compound & theory & remark & result \\
\hline
a-GeAsS (atomic ratio Ge:As:S = 37:30:33) & r2SCAN+rVV10 & a learned potential made the glass; this method failed its lab check; its conductivities tend to be low & Allen-Feldman thermal conductivity at 600 K 0.235 W/mK \\
a-Ta$_{16.9}$Nb$_{11.7}$O$_{71.4}$ & r2SCAN+rVV10 & a learned potential made the glass; this method failed its lab check; its conductivities tend to be low & Allen-Feldman thermal conductivity at 100 K 0.363 W/mK; Allen-Feldman thermal conductivity at 150 K 0.488 W/mK; Allen-Feldman thermal conductivity at 200 K 0.574 W/mK; Allen-Feldman thermal conductivity at 250 K 0.636 W/mK; Allen-Feldman thermal conductivity at 400 K 0.742 W/mK; Allen-Feldman thermal conductivity at 500 K 0.778 W/mK \\
amorphous Zr92La8 oxide & r2SCAN+rVV10 & a learned potential made the glass; this method failed its lab check; its conductivities tend to be low & Allen-Feldman thermal conductivity at 100 K 0.479 W/mK; Allen-Feldman thermal conductivity at 150 K 0.685 W/mK; Allen-Feldman thermal conductivity at 200 K 0.831 W/mK; Allen-Feldman thermal conductivity at 250 K 0.932 W/mK; Allen-Feldman thermal conductivity at 400 K 1.09 W/mK; Allen-Feldman thermal conductivity at 500 K 1.13 W/mK \\
a-La$_{20.7}$Ta$_{13.8}$O$_{65.5}$ & r2SCAN+rVV10 & a learned potential made the glass; this method failed its lab check; its conductivities tend to be low & Allen-Feldman thermal conductivity at 600 K 0.766 W/mK \\
a-SnO$_{2}$-ZnO (39 mol% ZnO, balance SnO$_{2}$) & r2SCAN+rVV10 & a learned potential made the glass; this method failed its lab check; its conductivities tend to be low & Allen-Feldman thermal conductivity at 600 K 0.924 W/mK \\
a-Ta$_{22}$Si$_{7.7}$O$_{70.3}$ & r2SCAN+rVV10 & a learned potential made the glass; this method failed its lab check; its conductivities tend to be low & Allen-Feldman thermal conductivity at 100 K 0.323 W/mK; Allen-Feldman thermal conductivity at 150 K 0.423 W/mK; Allen-Feldman thermal conductivity at 200 K 0.493 W/mK; Allen-Feldman thermal conductivity at 250 K 0.546 W/mK; Allen-Feldman thermal conductivity at 400 K 0.645 W/mK; Allen-Feldman thermal conductivity at 500 K 0.681 W/mK \\
amorphous Si65Y27Al8 oxide & r2SCAN+rVV10 & a learned potential made the glass; this method failed its lab check; its conductivities tend to be low & Allen-Feldman thermal conductivity at 600 K 0.893 W/mK \\
a-Al$_{22.2}$Ti$_{14.8}$O$_{63}$ & r2SCAN+rVV10 & a learned potential made the glass; this method failed its lab check; its conductivities tend to be low & Allen-Feldman thermal conductivity at 100 K 0.544 W/mK; Allen-Feldman thermal conductivity at 150 K 0.849 W/mK; Allen-Feldman thermal conductivity at 200 K 1.08 W/mK; Allen-Feldman thermal conductivity at 250 K 1.25 W/mK; Allen-Feldman thermal conductivity at 400 K 1.53 W/mK; Allen-Feldman thermal conductivity at 500 K 1.63 W/mK \\
a-In$_{33.7}$Zn$_{7.9}$O$_{58.4}$ & r2SCAN+rVV10 & a learned potential made the glass; this method failed its lab check; its conductivities tend to be low & Allen-Feldman thermal conductivity at 100 K 0.469 W/mK; Allen-Feldman thermal conductivity at 150 K 0.612 W/mK; Allen-Feldman thermal conductivity at 200 K 0.710 W/mK; Allen-Feldman thermal conductivity at 250 K 0.775 W/mK; Allen-Feldman thermal conductivity at 400 K 0.872 W/mK; Allen-Feldman thermal conductivity at 500 K 0.900 W/mK \\
a-Si:H (74 at.% Si and 26 at.% H, 2.096 g/cc) & r2SCAN+rVV10 & a learned potential made the glass; this method failed its lab check; its conductivities tend to be low & Allen-Feldman thermal conductivity at 600 K 0.603 W/mK \\
a-GeTeSe (atomic ratio Ge:Te:Se = 18:44:38) & r2SCAN+rVV10 & a learned potential made the glass; this method failed its lab check; its conductivities tend to be low & Allen-Feldman thermal conductivity at 600 K 0.129 W/mK \\
amorphous Ge35As17Te48 & r2SCAN+rVV10 & a learned potential made the glass; this method failed its lab check; its conductivities tend to be low & Allen-Feldman thermal conductivity at 100 K 0.139 W/mK; Allen-Feldman thermal conductivity at 150 K 0.145 W/mK; Allen-Feldman thermal conductivity at 200 K 0.147 W/mK; Allen-Feldman thermal conductivity at 250 K 0.149 W/mK; Allen-Feldman thermal conductivity at 400 K 0.150 W/mK; Allen-Feldman thermal conductivity at 500 K 0.150 W/mK \\
a-C:H (64 at.% C and 36 at.% H, 2.627 g/cc) & r2SCAN+rVV10 & a learned potential made the glass; the glass is under strong stress; this method failed its lab check; its conductivities tend to be low & Allen-Feldman thermal conductivity at 100 K 0.411 W/mK; Allen-Feldman thermal conductivity at 150 K 0.757 W/mK; Allen-Feldman thermal conductivity at 200 K 1.09 W/mK; Allen-Feldman thermal conductivity at 250 K 1.40 W/mK; Allen-Feldman thermal conductivity at 400 K 2.07 W/mK; Allen-Feldman thermal conductivity at 500 K 2.36 W/mK \\
a-SiO$_{2}$–Al$_{2}$O$_{3}$–MgO (68.3 mol% SiO$_{2}$, 22 mol% Al$_{2}$O$_{3}$, 9.8 mol% MgO) & r2SCAN+rVV10 & a learned potential made the glass; this method failed its lab check; its conductivities tend to be low & Allen-Feldman thermal conductivity at 600 K 1.23 W/mK \\
a-In$_{24.8}$Ga$_{15.2}$O$_{60}$ & r2SCAN+rVV10 & a learned potential made the glass; this method failed its lab check; its conductivities tend to be low & Allen-Feldman thermal conductivity at 100 K 0.447 W/mK; Allen-Feldman thermal conductivity at 150 K 0.587 W/mK; Allen-Feldman thermal conductivity at 200 K 0.682 W/mK; Allen-Feldman thermal conductivity at 250 K 0.748 W/mK; Allen-Feldman thermal conductivity at 400 K 0.848 W/mK; Allen-Feldman thermal conductivity at 500 K 0.878 W/mK \\
a-Si$_{22.4}$Y$_{8.9}$Al$_{4.3}$O$_{64.5}$ & r2SCAN+rVV10 & a learned potential made the glass; this method failed its lab check; its conductivities tend to be low & Allen-Feldman thermal conductivity at 100 K 0.408 W/mK; Allen-Feldman thermal conductivity at 150 K 0.551 W/mK; Allen-Feldman thermal conductivity at 200 K 0.650 W/mK; Allen-Feldman thermal conductivity at 250 K 0.722 W/mK; Allen-Feldman thermal conductivity at 400 K 0.848 W/mK; Allen-Feldman thermal conductivity at 500 K 0.894 W/mK \\
a-BN:H (49 at.% B, 21 at.% N and 30 at.% H, 2.272 g/cc) & r2SCAN+rVV10 & a learned potential made the glass; this method failed its lab check; its conductivities tend to be low & Allen-Feldman thermal conductivity at 100 K 0.421 W/mK; Allen-Feldman thermal conductivity at 150 K 0.710 W/mK; Allen-Feldman thermal conductivity at 200 K 0.969 W/mK; Allen-Feldman thermal conductivity at 250 K 1.19 W/mK; Allen-Feldman thermal conductivity at 400 K 1.62 W/mK; Allen-Feldman thermal conductivity at 500 K 1.79 W/mK \\
a-Si$_{18.8}$P$_{10.3}$K$_{5.1}$O$_{65.8}$ & r2SCAN+rVV10 & a learned potential made the glass; the cells have voids; this method failed its lab check; its conductivities tend to be low & Allen-Feldman thermal conductivity at 100 K 0.338 W/mK; Allen-Feldman thermal conductivity at 150 K 0.451 W/mK; Allen-Feldman thermal conductivity at 200 K 0.532 W/mK; Allen-Feldman thermal conductivity at 250 K 0.591 W/mK; Allen-Feldman thermal conductivity at 400 K 0.699 W/mK; Allen-Feldman thermal conductivity at 500 K 0.740 W/mK \\
a-Hf$_{20}$Zr$_{13.3}$O$_{66.7}$ & r2SCAN+rVV10 & a learned potential made the glass; this method failed its lab check; its conductivities tend to be low & Allen-Feldman thermal conductivity at 100 K 0.425 W/mK; Allen-Feldman thermal conductivity at 150 K 0.602 W/mK; Allen-Feldman thermal conductivity at 200 K 0.736 W/mK; Allen-Feldman thermal conductivity at 250 K 0.832 W/mK; Allen-Feldman thermal conductivity at 400 K 0.985 W/mK; Allen-Feldman thermal conductivity at 500 K 1.03 W/mK \\
a-Zr–La–O–N (28.3 at.% Zr, 7.5 at.% La, 57.2 at.% O and 7.1 at.% N) & r2SCAN+rVV10 & a learned potential made the glass; this method failed its lab check; its conductivities tend to be low & Allen-Feldman thermal conductivity at 100 K 0.448 W/mK; Allen-Feldman thermal conductivity at 150 K 0.628 W/mK; Allen-Feldman thermal conductivity at 200 K 0.755 W/mK; Allen-Feldman thermal conductivity at 250 K 0.842 W/mK; Allen-Feldman thermal conductivity at 400 K 0.974 W/mK; Allen-Feldman thermal conductivity at 500 K 1.01 W/mK \\
a-GaGeTe (atomic ratio Ga:Ge:Te = 7:13:80) & r2SCAN+rVV10 & a learned potential made the glass; this method failed its lab check; its conductivities tend to be low & Allen-Feldman thermal conductivity at 100 K 0.118 W/mK; Allen-Feldman thermal conductivity at 150 K 0.122 W/mK; Allen-Feldman thermal conductivity at 200 K 0.123 W/mK; Allen-Feldman thermal conductivity at 250 K 0.124 W/mK; Allen-Feldman thermal conductivity at 400 K 0.125 W/mK; Allen-Feldman thermal conductivity at 500 K 0.125 W/mK \\
a-AsSe$_6$S$_3$ & r2SCAN+rVV10 & a learned potential made the glass; this method failed its lab check; its conductivities tend to be low & Allen-Feldman thermal conductivity at 600 K 0.130 W/mK \\